| crystal | symmetry | case | method | surface formation energy [J/m2] |
|---|---|---|---|---|
| Be3AlN3 | P63/mmc | (11-28) surface | DFT (r2SCAN) | 1.96 |